According to r²SCAN+rVV10, monoclinic TiTaSe4 (space group P2/m) has a real permittivity ε′ at 633 nm of 0.26 and an imaginary relative permittivity (2nk) at 633 nm of 7.3.
According to r2SCAN, CaZn5Al2 (space group Immm) has a real permittivity ε′ at 633 nm of -1.8 and an imaginary relative permittivity (2nk) at 633 nm of 22.
At the r2SCAN level, tetragonal TaRh2Ir (space group P4/mmm) shows a real permittivity ε′ at 633 nm of 24 and an imaginary relative permittivity (2nk) at 633 nm of 30.
According to r2SCAN, orthorhombic Nb7B4C4 (space group Immm) has a real permittivity ε′ at 633 nm of 5.5 and an imaginary relative permittivity (2nk) at 633 nm of 34.
At the r2SCAN level, orthorhombic TaNb12Pt3 (space group Pmmm) shows a real permittivity ε′ at 633 nm of -6.3 and an imaginary relative permittivity (2nk) at 633 nm of 36.
At the r2SCAN level, orthorhombic HfPdAu2 (space group Pmmn) shows a real permittivity ε′ at 633 nm of 4.3 and an imaginary relative permittivity (2nk) at 633 nm of 12.
At the r2SCAN level, orthorhombic La2Mg4RhPt (space group Amm2) shows a real permittivity ε′ at 633 nm of -0.10 and an imaginary relative permittivity (2nk) at 633 nm of 21.
At the r2SCAN level, tetragonal Ag3Zn4Ga (space group P4/mmm) shows a real permittivity ε′ at 633 nm of -33 and an imaginary relative permittivity (2nk) at 633 nm of 18.
At the r2SCAN level, orthorhombic YbPdZn (space group Pnma) shows a real permittivity ε′ at 633 nm of -7.0 and an imaginary relative permittivity (2nk) at 633 nm of 17.
According to r2SCAN, tetragonal Li3WRh4 (space group I4/mmm) has a real permittivity ε′ at 633 nm of -5.6 and an imaginary relative permittivity (2nk) at 633 nm of 32.
At the r2SCAN level, cubic Ta7Nb9 (space group Pm-3m) shows a real permittivity ε′ at 633 nm of -2.7 and an imaginary relative permittivity (2nk) at 633 nm of 11.
At the r2SCAN level, rhombohedral BaPd4CuSb2 (space group R-3m) shows a real permittivity ε′ at 633 nm of -0.24 and an imaginary relative permittivity (2nk) at 633 nm of 15.
According to r2SCAN, La4IrGa3 (space group Pmm2) has a real permittivity ε′ at 633 nm of -1.1 and an imaginary relative permittivity (2nk) at 633 nm of 20.
According to r2SCAN, orthorhombic La2RuIn (space group Cmcm) has a real permittivity ε′ at 633 nm of 2.2 and an imaginary relative permittivity (2nk) at 633 nm of 21.
At the r2SCAN level, tetragonal La2Pd3AuP4 (space group P-4m2) shows a real permittivity ε′ at 633 nm of 5.4 and an imaginary relative permittivity (2nk) at 633 nm of 13.
According to r2SCAN, monoclinic NiIr5Ga6 (space group P2/m) has a real permittivity ε′ at 633 nm of -0.14 and an imaginary relative permittivity (2nk) at 633 nm of 14.
At the r2SCAN level, rhombohedral Ba2Mg3Zn (space group R-3m) shows a real permittivity ε′ at 633 nm of -9.7 and an imaginary relative permittivity (2nk) at 633 nm of 11.
At the r2SCAN level, orthorhombic Sr4Ag3Al (space group Pmm2) shows a real permittivity ε′ at 633 nm of -7.2 and an imaginary relative permittivity (2nk) at 633 nm of 9.6.
According to r2SCAN, CaScRh (space group P4/nmm) has a real permittivity ε′ at 633 nm of -3.6 and an imaginary relative permittivity (2nk) at 633 nm of 9.2.
According to r2SCAN, orthorhombic Cu5AuAl2 (space group Pbam) has a real permittivity ε′ at 633 nm of -7.6 and an imaginary relative permittivity (2nk) at 633 nm of 4.9.
According to r2SCAN, monoclinic Rh4Sn3Si (space group Pm) has a real permittivity ε′ at 633 nm of 0.84 and an imaginary relative permittivity (2nk) at 633 nm of 17.
At the r2SCAN level, orthorhombic ZrTaAl2 (space group Pnma) shows a real permittivity ε′ at 633 nm of 3.7 and an imaginary relative permittivity (2nk) at 633 nm of 20.
At the r2SCAN level, monoclinic WAl3 (space group C2/m) shows a real permittivity ε′ at 633 nm of 21 and an imaginary relative permittivity (2nk) at 633 nm of 18.
According to r2SCAN, monoclinic CaYAu6 (space group C2/m) has a real permittivity ε′ at 633 nm of -12 and an imaginary relative permittivity (2nk) at 633 nm of 7.3.
At the r2SCAN level, Co5Ga4Ge (space group P4/mmm) shows an imaginary relative permittivity (2nk) at 633 nm of 16.
According to r2SCAN, hexagonal Sc5Ge3 (space group P6_3/mcm) has a real permittivity ε′ at 633 nm of 5.1 and an imaginary relative permittivity (2nk) at 633 nm of 20.
According to r2SCAN, orthorhombic Ca2PtCu2 (space group Immm) has a real permittivity ε′ at 633 nm of -4.6 and an imaginary relative permittivity (2nk) at 633 nm of 9.1.
At the r2SCAN level, LaFe2Ga2C (space group P4/mmm) shows a real permittivity ε′ at 633 nm of 2.0 and an imaginary relative permittivity (2nk) at 633 nm of 20.
At the r2SCAN level, Ba2PdCuZn6 (space group Fm-3m) shows a real permittivity ε′ at 633 nm of 4.9 and an imaginary relative permittivity (2nk) at 633 nm of 25.
According to r2SCAN, tetragonal NpPd2Si2 (space group I4/mmm) has a real permittivity ε′ at 633 nm of -3.4 and an imaginary relative permittivity (2nk) at 633 nm of 13.
According to r2SCAN, L21 GdCu2In has a real permittivity ε′ at 633 nm of -7.8 and an imaginary relative permittivity (2nk) at 633 nm of 23.
At the r²SCAN+rVV10 level, orthorhombic Cs2NaGeSb2 (space group Ibam) shows a real permittivity ε′ at 633 nm of 9.8 and an imaginary relative permittivity (2nk) at 633 nm of 6.5.